Simulation summary

Compound  Space group  Theory  Result
Nb6MnRu5  Immm  DFT (r2SCAN)  maximum local spin magnetic moment μ_spin within a sphere 2.41 μB
AgCrTiSe4  Ima2  DFT (r2SCAN)  maximum local spin magnetic moment μ_spin within a sphere 2.94 μB; energy of the lowest competing magnetic order relative to the lowest altermagnetic order -40 meV per magnetic atom
CrHfNbO6  P4_2nm  r2SCAN+U  maximum local spin magnetic moment μ_spin within a sphere 2.44 μB; energy of the lowest competing magnetic order relative to the lowest altermagnetic order -0.9 meV per magnetic atom
CaCu2V2O8  P2_1/c  r2SCAN+U  maximum local spin magnetic moment μ_spin within a sphere 0.71 μB; energy of the lowest competing magnetic order relative to the lowest altermagnetic order -0.1 meV per magnetic atom
Ba3PuNb2O9  P-3m1  r2SCAN+U  maximum local spin magnetic moment μ_spin within a sphere 4.24 μB
Bi2ZnCoO6  R3  r2SCAN+U  maximum local spin magnetic moment μ_spin within a sphere 0.16 μB
CaIr2O6  Pnma  DFT (r2SCAN)  maximum local spin magnetic moment μ_spin within a sphere 0.58 μB; energy of the lowest competing magnetic order relative to the lowest altermagnetic order -6.6 meV per magnetic atom
iron uranate  Pca2_1  r2SCAN+U  maximum local spin magnetic moment μ_spin within a sphere 3.41 μB; energy of the lowest competing magnetic order relative to the lowest altermagnetic order -1.7 meV per magnetic atom
CoPtSnO6  P4_2nm  r2SCAN+U  maximum local spin magnetic moment μ_spin within a sphere 2.99 μB; energy of the lowest competing magnetic order relative to the lowest altermagnetic order -21 meV per magnetic atom
CrRh3As4  Pm  DFT (r2SCAN)  maximum local spin magnetic moment μ_spin within a sphere 2.52 μB
YbNb3O6  P6_322  DFT (r2SCAN)  maximum local spin magnetic moment μ_spin within a sphere 0.58 μB; average spin splitting in the highest 1 eV of occupied states 0.008 eV; mean spin-splitting energy over the first 1 eV of the unoccupied bands 0.004 eV; maximum current spin polarization 0.0 %; energy of the lowest competing magnetic order relative to the lowest altermagnetic order -0.1 meV per magnetic atom
CaLaFeTaO6  Pc  r2SCAN+U  maximum local spin magnetic moment μ_spin within a sphere 3.45 μB; energy of the lowest competing magnetic order relative to the lowest altermagnetic order -3.4 meV per magnetic atom